| Compound | Symmetry | Functional | Result |
|---|---|---|---|
| Ag2AuSn intermetallic | Pmmn, No. 59 | PET-OMat-S (machine-learned potential) | cell volume (Z = 2) 155.7 Å³; volume per atom 19.46 Å³ |
| Pd4GeSi | P-6m2, No. 187 | SevenNet-0 (machine-learned potential) | cell volume 89.06 Å³; number of formula units Z 1 |
| Pt3TeSe3S2 | R3, No. 146 | PBEsol | cell volume (hexagonal axes) 543.5 Å³; number of formula units Z 3 |
| ordered In0.2Ga0.6Al0.2P0.6As0.4 | C222, No. 21 | PET-OMAD-S (machine-learned potential) | cell volume 887.5 Å³; number of atoms in the cell 40 |
| PbCdPF | P4/nmm | r2SCAN+rVV10+SOC | cell volume 158.7 Å³; number of formula units Z 2 |
| mercury beryllium telluride HgBe4Te5 | I-4m2, No. 119 | PBEsol | cell volume 485.5 Å³; number of formula units Z 2; volume per atom 24.28 Å³ |
| NbAu4 intermetallic | I4/m, No. 87 | PBEsol | cell volume (Z = 2) 169.5 Å³ |
| TiPdIn intermetallic | P63/mmc, No. 194 | PBEsol | cell volume 101.0 Å³; number of formula units Z 2 |
| calcium manganese aluminum oxide CaMnAl2O6 | C2, No. 5 | r2SCAN+U | cell volume (Z = 2) 228.0 Å³ |
| zirconium niobium carbide Zr3Nb3C4 | C2, No. 5 | r2SCAN+D3(BJ)-ATM | cell volume 281.1 Å³; number of atoms in the cell 20 |
| scheelite-type calcium molybdenum oxide | - | PET-MAD-S 1.6 (machine-learned potential) | cell volume 311.6 Å³; number of formula units Z 4; volume per atom 12.98 Å³ |
| titanium cobalt germanide Ti2CoGe | Pmc21, No. 26 | PBEsol | cell volume 115.0 Å³; number of atoms in the cell 8; volume per atom 14.37 Å³ |
| Pb3S2Se | Immm, No. 71 | OFR2 | cell volume (12 atoms) 320.9 Å³ |
| Cs2CaCdBr6 | P-3m1 | r2SCAN+rVV10 | cell volume 347.3 Å³; number of atoms in the cell 10 |
| rutile HfO2 | P42/mnm | PBEsol | cell volume (Z = 2) 74.39 Å³ |
| calcium gold hydride CaAuH3 | R3m, No. 160 | LDA | cell volume (hexagonal axes) 171.8 Å³; number of formula units Z 3 |
| gold indium chloride Au3InCl6 | R-3, No. 148 | HSEsol | cell volume (hexagonal axes) 798.3 Å³; number of atoms in the cell 30 |
| La2ZrS5 | Pnma | rev-vdW-DF2 | cell volume (Z = 4) 692.8 Å³; volume per atom 21.65 Å³ |
| Y2CdO4 | Fd-3m | PBE | cell volume 883.1 Å³; number of atoms in the cell 56 |
| chalcopyrite silver gallium diselenide | - | PBEsol | cell volume 388.5 Å³; number of atoms in the cell 16 |
| BaCaAsBr | R-3m, No. 166 | PBEsol | cell volume (hexagonal axes) 805.4 Å³; number of formula units Z 6 |
| thallium scandium selenide Tl2ScSe2 | R-3m, No. 166 | PBE | cell volume (hexagonal axes) 834.3 Å³; number of formula units Z 6; volume per atom 27.81 Å³ |
| thulium copper manganese phosphide Tm2Cu9Mn3P7 | Pm, No. 6 | PBE | cell volume 294.2 Å³; number of atoms in the cell 21 |
| PbFCl-type BaFBr | - | LDA | cell volume 141.7 Å³; number of atoms in the cell 6 |
| TlScSb2O8 | Cmmm | r2SCAN | cell volume 300.2 Å³; number of atoms in the cell 24 |
| lutetium nickel arsenide LuNiAs | F-43m, No. 216 | r2SCAN | cell volume (12 atoms) 211.4 Å³ |
| aluminum gallium arsenide Al2GaAs3 | I-4m2, No. 119 | MACE-MPA-0 (machine-learned potential) | cell volume (Z = 2) 282.0 Å³ |
| sodium silver molybdenum oxide NaAgMoO4 | Pnma, No. 62 | r2SCAN | cell volume (Z = 4) 407.7 Å³ |
| zirconium ruthenium nickel silicide ZrRuNiSi2 | F222, No. 22 | PBE | cell volume 294.0 Å³; number of atoms in the cell 20 |
| AuSb2 | Fm-3m | r2SCAN+D4 | cell volume 315.7 Å³; number of atoms in the cell 12 |
| B2 rhodium aluminide | Pm-3m, No. 221 | mBEEF | cell volume 26.01 Å³; number of formula units Z 1 |
| GaAl5PAs5 | Cm, No. 8 | GFN1-xTB (tight binding) | cell volume (Z = 2) 526.2 Å³ |